monoclinic Y2CaF8 (#12) / r2SCAN meta-GGA / mean Bader atomic volume of calcium 12.4 Å^3 / mean Bader atomic volume of yttrium 11.5 Å^3 / mean Bader atomic volume of fluorine 12.9 Å^3
hexagonal PtTmP (0001) (#187), half a plane of Tm termination above PtP / r2SCAN meta-GGA / directionally averaged tensile surface stress -0.9 N/m
tetragonal Nb3Hf2C2 (#139) / r2SCAN meta-GGA / incompressibility 198 GPa
tetragonal Sn4In2NiSr2 (#139) / r2SCAN meta-GGA / DOS at EF 0.43 per eV per atom